Computed values

[DFT (LDA)] Pt₃Rh₂La in Cmmm, #65: formation energy = -0.58 eV atom⁻¹
[DFT-r2SCAN] MnCr₂Mo₃B₄ in Amm2, #38: formation energy = -0.38 eV atom⁻¹
[DFT-r2SCAN] TiWCN in I41md: formation energy = -0.77 eV atom⁻¹
[r2SCAN+rVV10] C₂₀H₃₆BrCuN₄ in I-4m2, #119: formation energy = -0.09 eV atom⁻¹
[r2SCAN+rVV10] Ga₃Hf₆Na₂N₄ in P3m1, #156: formation energy = -1.14 eV atom⁻¹
[DFT-r2SCAN] Hf₆Sc₉BaRb₂N₁₈ in P-31m, #162: formation energy = -1.88 eV atom⁻¹
[DFT-r2SCAN] Co₄Fe₅Ge in R-3m, #166: formation energy = -0.18 eV atom⁻¹
[RPA@r2SCAN] NiMoTi₂ in Fm-3m, #225: formation energy = -0.24 eV atom⁻¹
[MS0] Hf2Cr3Si in P63/mmc (remark: doubtful: it includes the strain energy of another functional's geometry): formation energy = -0.15 eV atom⁻¹
[PET-MAD-S 1.6+D3(BJ) (machine-learned potential)] SrAg2SiS4 in I222: formation energy = -1.10 eV atom⁻¹
[DFT-r2SCAN] Ag₄Hf₄Sc₃Y in Cm, #8: formation energy = -0.12 eV atom⁻¹
[DFT-r2SCAN] copper dialuminide (CuAl₂) in I4/mmm, #139: formation energy = -0.09 eV atom⁻¹; vs measured: CuAl2 (I4/mcm): formation enthalpy = -9.75 kcal/mol, or -0.141 eV/atom (298 K)
[DFT-r2SCAN] Cd₂PdMg₆ in P-62m, #189: formation energy = -0.25 eV atom⁻¹
[DFT-PBEsol] Al₆NiRh₂Co₃ in Immm, #71: formation energy = -0.75 eV atom⁻¹
[DFT-r2SCAN] WSr₂NaO₆ in P2₁/c, #14: formation energy = -2.56 eV atom⁻¹
[DFT-r2SCAN] AlRh₂Sc₃ in P4/mmm, #123: formation energy = -0.87 eV atom⁻¹
[r2SCAN+U] Rb2CoNpO6 in I4/mmm: formation energy = -2.15 eV atom⁻¹
[r2SCAN+rVV10] In₂CdBr₄ in Pbam, #55: formation energy = -0.85 eV atom⁻¹
[r2SCAN+rVV10] Si₃C₅ in P-43m, #215: formation energy = 0.15 eV atom⁻¹
[DFT (LDA)] Al₆PtNiRh₄ in I4/mmm, #139: formation energy = -1.01 eV atom⁻¹
[r2SCAN+SOC] Ga₄MgSr in P6/mmm, #191: formation energy = -0.36 eV atom⁻¹
[DFT (LDA)] OsLiF₆ in R-3, #148 (remark: doubtful: it relaxed to a cell whose proportions differ from the given one's by over 8%): formation energy = -2.35 eV atom⁻¹
[mBEEF] Sn₂CdPbTe₄ in Imma, #74 (remark: doubtful: it includes the strain energy of another functional's geometry): formation energy = -0.29 eV atom⁻¹
[r2SCAN+rVV10] Cs3TbTm2Se6 in C2/m: formation energy = -2.03 eV atom⁻¹